Simulation summary

## orthorhombic strontium magnesium tetrafluoride in Cmc2_1, native strontium interstitial (Sr_i)
HSE results
remark: further charges may be stable
transition level above valence band (+1/0): 8.64 eV
transition level below conduction band (+1/0): 0.49 eV

## tetragonal GeNi5Sn in P4/mmm, 119Sn Mössbauer spectrum
r²SCAN results
isomer shift against CaSnO3 or SnO2 (Sn): 1.31 mm/s
quadrupole splitting (Sn): 0.27 mm/s
field gradient Vzz (Sn): -3.28 ×10²¹ V/m²
field gradient's asymmetry (Sn): 0.00

## monoclinic AlCaO5Ta(001) in C2/c, terminated by half a plane of CaAlO over O, from the bulk band edges
HSE results
surface ionization energy: 7.78 eV

## tetragonal FeHPPu in P4/nmm
r²SCAN results
energy above hull: 0.0 meV/atom
cohesive energy: 4.22 eV/atom
formation energy with spin-orbit coupling: -0.811 eV/atom

## rhombohedral F3Ge3O4P in R3
r²SCAN results
largest electrons' part of the Pockels coefficient: 0.32 pm/V

## orthorhombic AsFeP in Pmn2_1
r²SCAN results
field gradient Vzz (Fe): 10.3 ×10²¹ V/m²
field gradient's asymmetry (Fe): 0.98
field gradient Vzz (As): -18.0 ×10²¹ V/m²
field gradient's asymmetry (As): 0.84
quadrupole coupling size (As): 136 MHz
highest NQR line (As): 75.4 MHz

## orthorhombic LaSi3 in Cmcm
r²SCAN results
unscreened plasma energy of free electrons: 4.92 eV
least unscreened plasma energy over polarisations: 1.82 eV
lowest plasmon: 14.51 eV
plasmonic quality −ε1/ε2 at 633 nm: 0.23
sunlight absorbed by an opaque piece: 39 %

## orthorhombic InMgPd4 in Cmmm
r²SCAN results
shear modulus: 35.0 GPa
Young's modulus: 96.9 GPa
Poisson ratio: 0.38
density: 9.82 g/cm³
hydrostatic bulk modulus: 138 GPa
universal anisotropy index: 7.6

## tetragonal Mg6MnO8Zn in P4/mmm
r2SCAN+U results
bulk over shear modulus: 1.47
longitudinal sound speed: 8.67 km/s
transverse sound speed: 5.17 km/s
mean sound speed: 5.73 km/s
Debye temperature: 802 K
minimum lattice thermal conductivity: 2.3 W/(m K)

## tetragonal BeHg4Se5 in I-4
r2SCAN+rVV10 results
mean Bader charge (Hg): 0.44 e
mean Bader charge (Be): 1.63 e
mean Bader charge (Se): -0.67 e

## cubic SiV in P2_13
HSE12s results
lowest optical phonon at the zone centre (negative if imaginary): 159.8 cm⁻¹

## monoclinic ordered Al1.5In0.5S3 in Cm
r²SCAN results
static dielectric constant: 6.6

## orthorhombic AlAsGa2N2 in Imm2
GGA-PBEsol results
lowest optical phonon at the zone centre (negative if imaginary): 101.5 cm⁻¹

## cubic AlCa2O6Ta in Fm-3m
GAM results
lowest optical phonon at the zone centre (negative if imaginary): -190.7 cm⁻¹
mean electronic relative permittivity: 4.269
long-wavelength refractive index (mean over directions): 2.066
birefringence (extraordinary less ordinary index): 0.000

## tetragonal Bi2Ti4Zn(411) in I4/mcm
r2SCAN+rVV10 results
surface energy: 1.41 J/m2

## tetragonal Br10ORb3Re2 in I4/mmm
r2SCAN+rVV10 results
energy above hull: 58 meV/atom
cohesive energy: 3.41 eV/atom
density: 4.78 g/cm³
formation energy with spin-orbit coupling: -1.143 eV/atom